Calculated properties

Within r2SCAN+U, CaCo2O4 in Pnma is found to have a ρ of 5.64 g/cc and a decomposition energy ΔEd (compound minus competing phases) of 39 meV/atom. AsCl2Hg2 in C2/m, No. 12 was studied in r2SCAN+rVV10, where its ρ equals 7.16 g/cc, its decomposition energy ΔEd (compound minus competing phases) equals -8 meV/atom and its crystal binding energy relative to isolated atoms equals 2.03 eV per atom. Within r2SCAN+rVV10, NaHf2ZrN4 in R3m is found to have a ρ of 8.87 g/cc, a decomposition energy ΔEd (compound minus competing phases) of 51 meV/atom, a crystal binding energy relative to isolated atoms of 6.70 eV per atom and an electronic DOS g(EF) of 0.16 per eV per atom. ReTa4Te2W in P4mm, No. 99 was studied in r2SCAN+rVV10, where its ρ equals 14.25 g/cc, its decomposition energy ΔEd (compound minus competing phases) equals 136 meV/atom, its crystal binding energy relative to isolated atoms equals 7.06 eV per atom and its electronic DOS g(EF) equals 0.66 per eV per atom. Within r2SCAN+rVV10, potassium hexaiodotellurate in P2_1/c, No. 14 is found to have a ρ of 4.34 g/cc, a decomposition energy ΔEd (compound minus competing phases) of -34 meV/atom and a crystal binding energy relative to isolated atoms of 2.31 eV per atom. Sc7P3 in P63mc was studied in PBEsol, where its ρ equals 3.56 g/cc and its electronic DOS g(EF) equals 1.02 per eV per atom. Within PBE, Ti3Fe9Si4 in Pm-3m is found to have a ρ of 6.94 g/cc, a decomposition energy ΔEd (compound minus competing phases) of 17 meV/atom, a crystal binding energy relative to isolated atoms of 5.47 eV per atom and an electronic DOS g(EF) of 0.24 per eV per atom. Within PBE, CsThOs4P4 in P4/mmm is found to have a ρ of 10.13 g/cc, a decomposition energy ΔEd (compound minus competing phases) of 61 meV/atom, a crystal binding energy relative to isolated atoms of 6.00 eV per atom and an electronic DOS g(EF) of 0.61 per eV per atom. CaCr2O5Sr2 in Immm, No. 71 was studied in r2SCAN, where its ρ equals 4.85 g/cc and its crystal binding energy relative to isolated atoms equals 5.32 eV per atom. lithium aluminum chloride in I-4, No. 82 was studied in r2SCAN+rVV10, where its ρ equals 1.95 g/cc and its decomposition energy ΔEd (compound minus competing phases) equals 5 meV/atom. Within r2SCAN, Al3ClNa4O12Ti3 in P-43n, No. 218 is found to have a ρ of 2.32 g/cc, a decomposition energy ΔEd (compound minus competing phases) of 37 meV/atom and a crystal binding energy relative to isolated atoms of 5.74 eV per atom. Within rev-vdW-DF2, IIrTe in P3m1, No. 156 is found to have a ρ of 9.00 g/cc. CsCl-type AlSc was studied in r2SCAN, where its ρ equals 3.12 g/cc, its crystal binding energy relative to isolated atoms equals 4.28 eV per atom and its electronic DOS g(EF) equals 0.36 per eV per atom. Within r2SCAN+U+rVV10, tetragonal potassium chromium trifluoride is found to have a ρ of 3.41 g/cc and a decomposition energy ΔEd (compound minus competing phases) of 46 meV/atom. Within r2SCAN, titanium orthosilicate in I-4, No. 82 is found to have a ρ of 1.92 g/cc, a decomposition energy ΔEd (compound minus competing phases) of 84 meV/atom and a crystal binding energy relative to isolated atoms of 6.52 eV per atom. orthorhombic mercury oxide was studied in r2SCAN+D4, where its ρ equals 10.99 g/cc and its decomposition energy ΔEd (compound minus competing phases) equals -409 meV/atom. As measured, it has a density of 11.193 g/cm³ (montroydite, from X-ray cell). Within r2SCAN, magnesium pyrovanadate in C2/m, No. 12 is found to have a ρ of 3.29 g/cc, a decomposition energy ΔEd (compound minus competing phases) of 14 meV/atom and a crystal binding energy relative to isolated atoms of 5.74 eV per atom. When Mg2V2O7 (triclinic, P-1) is measured, the density is 3.1 g/cm³. CsCuIn2S4 in I-4m2, No. 119 was studied in r2SCAN, where its ρ equals 4.54 g/cc, its decomposition energy ΔEd (compound minus competing phases) equals 32 meV/atom and its crystal binding energy relative to isolated atoms equals 3.54 eV per atom. BaEu2O5Pt in P4/mbm, No. 127 was studied in r2SCAN, where its ρ equals 8.98 g/cc, its decomposition energy ΔEd (compound minus competing phases) equals -23 meV/atom, its crystal binding energy relative to isolated atoms equals 5.50 eV per atom and its electronic DOS g(EF) equals 0.55 per eV per atom. CaCl6Cs4 in R-3c, No. 167 was studied in r2SCAN+rVV10, where its ρ equals 3.28 g/cc, its decomposition energy ΔEd (compound minus competing phases) equals 10 meV/atom and its crystal binding energy relative to isolated atoms equals 3.69 eV per atom. SrBiO2Cl in I41/amd was studied in r2SCAN+rVV10, where its ρ equals 6.19 g/cc, its decomposition energy ΔEd (compound minus competing phases) equals -54 meV/atom and its crystal binding energy relative to isolated atoms equals 4.60 eV per atom. Within r2SCAN, GaLi2Mn2Te5 in P2_1, No. 4 is found to have a ρ of 4.51 g/cc, a decomposition energy ΔEd (compound minus competing phases) of 62 meV/atom, a crystal binding energy relative to isolated atoms of 3.03 eV per atom and an electronic DOS g(EF) of 0.30 per eV per atom. Au2KP2Sb in C2/c, No. 15 was studied in r2SCAN+rVV10, where its ρ equals 7.18 g/cc and its crystal binding energy relative to isolated atoms equals 3.35 eV per atom. Within PBE, vacancy-ordered double perovskite cesium hexachloroplumbate(IV) is found to have a ρ of 3.56 g/cc and a crystal binding energy relative to isolated atoms of 2.83 eV per atom. Within r2SCAN+rVV10, Zn2(OH)4·5H2O in P1, No. 1 is found to have a ρ of 2.40 g/cc, a decomposition energy ΔEd (compound minus competing phases) of 28 meV/atom and a crystal binding energy relative to isolated atoms of 3.60 eV per atom. Within r2SCAN, Ca2LiMg in Pm-3m, No. 221 is found to have a ρ of 1.45 g/cc, a decomposition energy ΔEd (compound minus competing phases) of 19 meV/atom, a crystal binding energy relative to isolated atoms of 1.90 eV per atom and an electronic DOS g(EF) of 0.85 per eV per atom. OsSb3Sc5 in P6_3/mcm, No. 193 was studied in r2SCAN, where its ρ equals 6.61 g/cc, its decomposition energy ΔEd (compound minus competing phases) equals 116 meV/atom, its crystal binding energy relative to isolated atoms equals 4.78 eV per atom and its electronic DOS g(EF) equals 0.61 per eV per atom. Au2CdTi in Fm-3m, No. 225 was studied in r2SCAN, where its ρ equals 13.04 g/cc, its crystal binding energy relative to isolated atoms equals 3.47 eV per atom and its electronic DOS g(EF) equals 0.549 per eV per atom. Within r2SCAN, Ba2Cu3P4Ta in P4_2/nnm, No. 134 is found to have a ρ of 6.19 g/cc, a decomposition energy ΔEd (compound minus competing phases) of -60 meV/atom and a crystal binding energy relative to isolated atoms of 4.59 eV per atom. Within r2SCAN+rVV10, Cl7CsCu2K2 in Cmce, No. 64 is found to have a ρ of 3.18 g/cc, a decomposition energy ΔEd (compound minus competing phases) of 6 meV/atom and a crystal binding energy relative to isolated atoms of 3.26 eV per atom. Within r2SCAN, ZrGeSb in P4/nmm is found to have a ρ of 7.46 g/cc, a crystal binding energy relative to isolated atoms of 4.69 eV per atom and an electronic DOS g(EF) of 0.32 per eV per atom. CsPPdS4 in I4/mcm, No. 140 was studied in r2SCAN+rVV10, where its ρ equals 2.99 g/cc, its decomposition energy ΔEd (compound minus competing phases) equals 5 meV/atom and its crystal binding energy relative to isolated atoms equals 3.75 eV per atom.